Simulation summary

We ran DFT (PBEsol) on BePbSSe (space group R3m) and found that its unit-cell volume (hexagonal axes, Z = 3) is 289.8 Å³ and its volume per atom is 24.15 Å³.